Calculated properties

At the phonons alone in PBEsol, at 300 K, with spin-orbit coupling level, PdTl in P6/mmm, #191 shows a phonon-limited electrical resistivity at 300 K including spin-orbit coupling of 16.94 μΩ cm and an electron MFP at 300 K, SOC included of 9.8 nm.